Simulation summary

Q: What does optB88-vdW give for rhombohedral dibismuth triselenide [R-3m]?
A: The unit-cell volume (hexagonal axes, 15 atoms) is 442.9 Å³.

Q: What does r2SCAN meta-GGA give for LaYPt<sub>4</sub> [F-43m]?
A: The unit-cell volume is 463.4 Å³ and the number of atoms in the cell is 24.

Task: estimate the AM05 result for CrAs [Pnma].
Answer: unit-cell volume 109.5 Å³ and number of atoms in the cell 8

Task: estimate the mBEEF result for HfZr<sub>3</sub>Zn<sub>2</sub> [P4mm].
Answer: unit-cell volume 120.1 Å³, number of formula units Z 1 and volume per atom 20.01 Å³

Q: What does r2SCAN meta-GGA give for Ti6Ga2P [P-62m]?
A: The unit-cell volume is 142.9 Å³ and the number of formula units Z is 1.

Q: What does r²SCAN+D3(BJ) give for TaPtSe3Te [Cm]?
A: The unit-cell volume is 282.5 Å³ and the number of atoms in the cell is 12.

Task: estimate the r2SCAN meta-GGA result for YMoGe [P4/nmm].
Answer: unit-cell volume 119.3 Å³ and number of atoms in the cell 6

Task: estimate the rev-vdW-DF2 result for Ge2SSe [Pmn21].
Answer: unit-cell volume 177.4 Å³ and number of atoms in the cell 8

Task: estimate the DFT (PBEsol) result for zinc silicon diarsenide [R3m].
Answer: unit-cell volume (hexagonal axes) 258.8 Å³ and number of atoms in the cell 12

Task: estimate the DFT (PBEsol) result for AlIn4P3Sb2 [Imm2].
Answer: unit-cell volume (20 atoms) 549.1 Å³ and volume per atom 27.45 Å³

Task: estimate the DFT (PBEsol) result for CaBi<sub>2</sub>NbO<sub>6</sub> [R3].
Answer: unit-cell volume (hexagonal axes) 423.2 Å³ and number of formula units Z 3

Q: What does MACE-MPA-0 (machine-learned potential) give for TiIrCoRu [F-43m]?
A: The unit-cell volume (Z = 4) is 223.5 Å³ and the volume per atom is 13.97 Å³.

Task: estimate the DFT (PBEsol) result for Sn<sub>5</sub>C<sub>4</sub>O [Immm].
Answer: unit-cell volume (20 atoms) 274.5 Å³

Q: What does r2SCAN meta-GGA give for Cs2KAsBr6 [Fm-3m]?
A: The unit-cell volume (40 atoms) is 1523 Å³.

Q: What does DFT (PBEsol) give for T′-La2PdO4 [I4/mmm]?
A: The unit-cell volume is 203.4 Å³ and the number of atoms in the cell is 14.

Task: estimate the r2SCAN meta-GGA result for Sr3ZrTi2O9 [P4/mmm].
Answer: unit-cell volume (Z = 1) 192.1 Å³ and volume per atom 12.81 Å³

Q: What does HSE06 hybrid DFT give for Pt2CuAl [I4/mmm]?
A: The unit-cell volume is 110.2 Å³, the number of formula units Z is 2 and the volume per atom is 13.77 Å³.

Task: estimate the r2SCAN meta-GGA result for Sc<sub>2</sub>HfCo<sub>5</sub>B<sub>2</sub> [P4/mbm].
Answer: unit-cell volume 239.4 Å³ and number of atoms in the cell 20

Q: What does r2SCAN meta-GGA give for K<sub>2</sub>Sr<sub>2</sub>Pt [P-3m1]?
A: The unit-cell volume (Z = 2) is 515.5 Å³ and the volume per atom is 51.55 Å³.

Q: What does SevenNet-l3i5 (machine-learned potential) give for LuScTa<sub>2</sub>O<sub>8</sub> [P2]?
A: The unit-cell volume is 148.0 Å³ and the number of atoms in the cell is 12.

Task: estimate the r2SCAN meta-GGA result for MgCd<sub>4</sub>O<sub>5</sub> [P-6m2].
Answer: unit-cell volume (20 atoms) 292.4 Å³

Task: estimate the r2SCAN meta-GGA result for MoMnFeGa [P-43m] (remark: doubtful: a missing or small moment may come from starting with too little spin, or none).
Answer: unit-cell volume 196.7 Å³ and number of formula units Z 4

Task: estimate the r2SCAN meta-GGA result for TaVSn [Imma].
Answer: unit-cell volume 209.1 Å³ and number of atoms in the cell 12

Task: estimate the DFT (PBEsol) result for SnGeSe4 [P-42c].
Answer: unit-cell volume 338.4 Å³ and number of formula units Z 2